DFT results

We ran r2SCAN on CaRu4Sn6 (I-42m) and found that its field gradient Vzz (Ca) is 3.40 ×10²¹ V/m², its field gradient's asymmetry (Ca) is 0.00, its quadrupole coupling size (Ca) is 3.35 MHz, its highest NQR line (Ca) is 0.718 MHz, its field gradient Vzz (Ru) is 5.77 ×10²¹ V/m² and its field gradient's asymmetry (Ru) is 0.38.
We ran r2SCAN+rVV10 on Ba2GeTeSe5 (Cmc21) and found that its field gradient Vzz (Ge) is 6.18 ×10²¹ V/m², its field gradient's asymmetry (Ge) is 0.57, its quadrupole coupling size (Ge) is 29.3 MHz, its highest NQR line (Ge) is 4.75 MHz, its field gradient Vzz (Te) is -61.3 ×10²¹ V/m² and its field gradient's asymmetry (Te) is 0.12.
When Ba6Sr2RhAu (Fm-3m, no. 225) is calculated with r2SCAN, the field gradient Vzz (Au) is 0.00 ×10²¹ V/m².
We ran r2SCAN+rVV10 on Ag2(SH)Cl (P4mm) and found that its field gradient Vzz (S) is 12.7 ×10²¹ V/m², its field gradient's asymmetry (S) is 0.00, its quadrupole coupling size (S) is 21.3 MHz, its highest NQR line (S) is 10.7 MHz, its field gradient Vzz (Cl) is -3.67 ×10²¹ V/m² and its field gradient's asymmetry (Cl) is 0.00.
We ran r2SCAN on Hf6PdCu (I4/mmm) and found that its field gradient Vzz (Pd) is -3.03 ×10²¹ V/m², its field gradient's asymmetry (Pd) is 0.00, its quadrupole coupling size (Pd) is 48.3 MHz, its highest NQR line (Pd) is 14.5 MHz, its field gradient Vzz (Cu) is -3.24 ×10²¹ V/m² and its field gradient's asymmetry (Cu) is 0.00.
We ran r2SCAN on La4Ni3Al16 (P4/mmm, no. 123) and found that its field gradient Vzz (La) is -4.24 ×10²¹ V/m², its field gradient's asymmetry (La) is 0.47, its quadrupole coupling size (La) is 21.1 MHz and its highest NQR line (La) is 4.42 MHz.
When K2MnGeSe4 (I-42m) is calculated with r2SCAN+rVV10, the field gradient Vzz (Se) is 32.9 ×10²¹ V/m² and the field gradient's asymmetry (Se) is 0.30.
We ran r2SCAN on Cu2ZrSeS2 (C2/m, no. 12) and found that its field gradient Vzz (Zr) is -4.63 ×10²¹ V/m², its field gradient's asymmetry (Zr) is 0.66, its quadrupole coupling size (Zr) is 19.7 MHz, its highest NQR line (Zr) is 5.51 MHz, its field gradient Vzz (Se) is -9.02 ×10²¹ V/m² and its field gradient's asymmetry (Se) is 0.55.
We ran r2SCAN+rVV10 on KTl2SnBr6 (P2_1/c, no. 14) and found that its field gradient Vzz (K) is 1.03 ×10²¹ V/m², its field gradient's asymmetry (K) is 0.24, its quadrupole coupling size (K) is 1.50 MHz, its highest NQR line (K) is 0.756 MHz, its field gradient Vzz (Tl) is -4.75 ×10²¹ V/m² and its field gradient's asymmetry (Tl) is 0.91.
When NbRh2Zn (Pmmn) is calculated with r2SCAN, the field gradient Vzz (Nb) is 1.50 ×10²¹ V/m², the field gradient's asymmetry (Nb) is 0.88, the quadrupole coupling size (Nb) is 11.6 MHz, the highest NQR line (Nb) is 1.80 MHz, the field gradient Vzz (Rh) is 2.70 ×10²¹ V/m² and the field gradient's asymmetry (Rh) is 0.80.
We ran r2SCAN on Sc5TiN6 (C2/m, no. 12) and found that its field gradient Vzz (Ti) is 0.17 ×10²¹ V/m², its field gradient's asymmetry (Ti) is 0.53, its quadrupole coupling size (Ti) is 0.992 MHz and its highest NQR line (Ti) is 0.206 MHz.
When Sc3Pd12Sb (P4/mmm, no. 123) is calculated with r2SCAN, the field gradient Vzz (Sb) is 2.46 ×10²¹ V/m², the field gradient's asymmetry (Sb) is 0.00, the quadrupole coupling size (Sb) is 32.3 MHz and the highest NQR line (Sb) is 9.69 MHz.